{"compound": "Al4 Pt2 Rh1 (0001)", "space_group": "R-3m", "system": "13.7 Å slab", "method": "PBEsol+DMFT", "electronic specific heat coefficient [mJ/(mol K²)]": 2.086}
{"compound": "Pb2 Ru1", "space_group": "P4/mmm", "method": "PBEsol+DMFT", "electronic specific heat coefficient [mJ/(mol K²)]": 4.476}
{"compound": "Nb3 Ta3 Zn2", "space_group": "R32", "system": "(1+1) SL", "method": "PBEsol+DMFT", "electronic specific heat coefficient [mJ/(mol K²)]": 24.112}
{"compound": "Ba2 O6 Ru1 Sr1", "space_group": "R-3", "method": "PBEsol+DMFT", "remark": "not the ground state", "electronic specific heat coefficient [mJ/(mol K²)]": 55.79}
{"compound": "Ni2 Sc1 Zr1", "space_group": "Fm-3m", "method": "PBEsol+DMFT", "electronic specific heat coefficient [mJ/(mol K²)]": 9.760}
{"compound": "In1 Ni2 Y2", "space_group": "Immm", "method": "PBEsol+DMFT", "electronic specific heat coefficient [mJ/(mol K²)]": 10.425}
{"compound": "Cu4 Ga2 Sc1 Ti1", "space_group": "P4/mmm", "method": "PBEsol+DMFT", "electronic specific heat coefficient [mJ/(mol K²)]": 20.712}
{"compound": "Ni7 Pt3", "space_group": "Amm2", "method": "PBEsol+DMFT", "electronic specific heat coefficient [mJ/(mol K²)]": 109.4}
{"compound": "Nb1 Ta1 W6", "space_group": "P4/mmm", "method": "PBEsol+DMFT", "remark": "doubtful: the k-mesh, or the interpolation on it, may be too coarse", "electronic specific heat coefficient [mJ/(mol K²)]": 7.288}
{"compound": "Fe7Co3", "space_group": "P3m1", "method": "PBEsol+DMFT", "electronic specific heat coefficient [mJ/(mol K²)]": 147.2}
{"compound": "CaLaCo4As4", "space_group": "P4/mmm", "system": "(101) surface, 11.1 Å film", "method": "PBEsol+DMFT", "electronic specific heat coefficient [mJ/(mol K²)]": 33.17}
{"compound": "δ-NbN", "system": "in the unit cell of HfN", "measured": "unstrained NbN (phase not stated): Sommerfeld coefficient = 2.6 mJ/(mol K²) (low-temperature specific heat)", "method": "PBEsol+DMFT", "electronic specific heat coefficient [mJ/(mol K²)]": 2.770}
{"compound": "NbAlC", "space_group": "P4/nmm", "system": "(110) surface, 4.4 Å film", "method": "PBEsol+DMFT", "electronic specific heat coefficient [mJ/(mol K²)]": 3.522}
{"compound": "Ba2 Bi1 Cu3 O6", "space_group": "P4/mmm", "method": "PBEsol+DMFT", "remark": "doubtful: the run may have ended in a false, metastable or unconverged electronic or spin state", "electronic specific heat coefficient [mJ/(mol K²)]": 38.24}
{"compound": "Nb1 O1", "space_group": "Pm-3m", "measured": "Sommerfeld coefficient = 2.48 mJ/(mol K²) (ordered defect NaCl)", "method": "PBEsol+DMFT", "electronic specific heat coefficient [mJ/(mol K²)]": 2.722}
{"compound": "Ni2 Pd1 Pt2 Ru1", "space_group": "P4/mmm", "method": "PBEsol+DMFT", "electronic specific heat coefficient [mJ/(mol K²)]": 33.468}
{"compound": "Ni3 W1 Zn2", "space_group": "P4/mmm", "method": "PBEsol+DMFT", "electronic specific heat coefficient [mJ/(mol K²)]": 8.202}
{"compound": "Cd5 P1 Ru6", "space_group": "Immm", "system": "under 10 GPa pressure", "method": "PBEsol+DMFT", "electronic specific heat coefficient [mJ/(mol K²)]": 51.97}
{"compound": "Au1 Nb1 Ti1 Zr1", "space_group": "Cmm2", "method": "PBEsol+DMFT", "electronic specific heat coefficient [mJ/(mol K²)]": 11.652}
{"compound": "Al1 C4 Hf2 Ti1", "space_group": "Pmmm", "method": "PBEsol+DMFT", "electronic specific heat coefficient [mJ/(mol K²)]": 7.520}
{"compound": "Nb1 S3 Sr1", "space_group": "Pm-3m", "method": "PBEsol+DMFT", "electronic specific heat coefficient [mJ/(mol K²)]": 3.925}
{"compound": "Co1 Ni2", "system": "(001) surface slab, around 10 angstroms thick, outermost nickel swapped out for silicon", "method": "PBEsol+DMFT", "electronic specific heat coefficient [mJ/(mol K²)]": 48.93}
{"compound": "Al3 Si2 Ti3 Zn1", "space_group": "P-62m", "method": "PBEsol+DMFT", "electronic specific heat coefficient [mJ/(mol K²)]": 21.645}
{"compound": "Ti2GaN", "space_group": "P63/mmc", "system": "+2.25% uniaxial strain along [0001]", "method": "PBEsol+DMFT", "electronic specific heat coefficient [mJ/(mol K²)]": 4.724}